| compound | symmetry | system | functional | remark | result |
|---|---|---|---|---|---|
| BaAu3GaS4 | I41/acd | - | r²SCAN | - | formation energy -0.82 eV/atom |
| triclinic Bi5 In1 Mg6 | P-1, No. 2 | - | r²SCAN+rVV10 | - | plasma frequency 3.04 eV; rms Fermi velocity 5.64 ×10⁵ m/s; resistivity times mean free path 32.6 ×10⁻¹⁶ Ω m²; lowest plasma frequency 2.40 eV; highest plasma frequency 3.97 eV; resistivity times mean free path along best axis 21.5 ×10⁻¹⁶ Ω m² |
| paraelectric lithium metatantalate | - | - | r²SCAN | - | cohesive energy with spin-orbit coupling 6.45 eV/atom |
| monoclinic Co3 S5 Ti1 | P21/c, No. 14 | - | r²SCAN+rVV10 | - | volume 14.6 Å³/atom |
| tetragonal Al2 Ga1 Ir3 | P4/mmm, No. 123 | - | r²SCAN | - | interband ε2 (0.5 eV) 20; interband ε2 (0.75 eV) 29; interband ε2 (1 eV) 28; interband ε2 (1.25 eV) 23; interband ε2 (1.5 eV) 20; interband ε2 (2 eV) 15 |
| Ti2Rh4SiGe | Cmmm | -0.75% biaxial strain in the (001) plane | HSE06 | without LO-TO splitting | highest zone-center phonon 369 cm-1 |
| tetragonal Cl5 Mn1 Rb3 | I4/mcm, No. 140 | - | PBEsol+DMFT | - | largest lasting moment of a d shell in the paramagnet 4.836 μB; largest instantaneous moment of a d shell 4.852 μB |
| Al0.3125Ga0.6875N/Al0.125Ga0.875N heterostructure, (0001) orientation, at the in-plane lattice constant of GaN | - | - | HSE06 with spin–orbit coupling | - | electron barrier from the first layer into the second -0.217 eV; calculated first layer's gap 3.795 eV; calculated second layer's gap 3.466 eV |
| Hg3Te2Se | Imm2 | (011) surface, ending in half a plane of Hg over Te and, on the other side, ending in half a plane of Hg over Se | r²SCAN+rVV10 | - | mean surface energy 0.43 J/m²; mean tensile surface stress averaged over directions 0.0 N/m |
| monoclinic Ba2 O3 Zn1 | C2/c, No. 15 | O vacancy (V_O), site 4e at 0 0.0 0.25, in the growth that favours it most | r²SCAN with HSE06 band edges | further charges may be stable | formation energy with Fermi level at valence band top (charge +2) -3.44 eV; formation energy with Fermi level at valence band top (charge +1) -1.25 eV; formation energy with Fermi level at valence band top (charge 0) 1.13 eV |
| triclinic Hf3 P4 Sb2 Sr3 | P-1, No. 2 | on the lattice of Ba3Hf3Sb2P4 | MS0 | - | calculated band gap 0.00 eV |
| Tl2At3 | I41/amd | - | HSE06 | - | formation energy -0.79 eV/atom |